First-principles data

- Cs2HgSb4S8 (space group P-1): r2SCAN + spin-orbit coupling valence spin splitting 0.00 meV, valence spin splitting coefficient α 0.00 eV Å, conduction spin splitting 0.00 meV, conduction spin splitting coefficient α 0.00 eV Å
- orthorhombic NbOF3 (space group P2_12_12_1, orthorhombic): r2SCAN + spin-orbit coupling valence spin splitting 0.00 meV, conduction spin splitting 0.00 meV
- tetragonal Zn2PCl (space group I-42d, tetragonal): r2SCAN + spin-orbit coupling valence spin splitting 5 meV, conduction spin splitting 0.00 meV
- Y3GeO5(OH)3 (space group P21/m): r2SCAN + spin-orbit coupling valence spin splitting 0.00 meV, valence spin splitting coefficient α 0.00 eV Å, conduction spin splitting 0.00 meV, conduction spin splitting coefficient α 0.00 eV Å